Computed values

SnIn4S7 (P-3m1, no. 164) by DFT (LDA) → volume 21.3 Å^3/atom
CsSr2Cr2F11 (I4/mmm, no. 139) by r2SCAN+U → volume 15.8 Å^3/atom